La5As4Br [I4/m] was studied in anisotropic Eliashberg theory in r2SCAN, where its anisotropic Eliashberg T$_{c}$ (r2SCAN, with any spin-orbit correction) equals 0.0 K.
MoB [I41/amd] was studied in anisotropic Eliashberg theory in r2SCAN, where its anisotropic Eliashberg T$_{c}$ (r2SCAN, with any spin-orbit correction) equals 0.7 K.